Calculated properties

When CaAl2 [P63/mmc] is calculated with r²SCAN, the interband part of Im ε(ω) at a photon energy of 0.5 eV is 5.2, the interband part of Im ε(ω) at a photon energy of 0.75 eV is 1.2, the interband part of Im ε(ω) at a photon energy of 1 eV is 5.5, the interband part of Im ε(ω) at a photon energy of 1.25 eV is 17, the interband part of Im ε(ω) at a photon energy of 1.5 eV is 56 and the interband part of Im ε(ω) at a photon energy of 2 eV is 30.
When MgPdAgAl [F-43m] is calculated with r²SCAN, the interband part of Im ε(ω) at a photon energy of 0.5 eV is 29, the interband part of Im ε(ω) at a photon energy of 0.75 eV is 7.2, the interband part of Im ε(ω) at a photon energy of 1 eV is 2.8, the interband part of Im ε(ω) at a photon energy of 1.25 eV is 1.4, the interband part of Im ε(ω) at a photon energy of 1.5 eV is 0.95 and the interband part of Im ε(ω) at a photon energy of 2 eV is 1.4.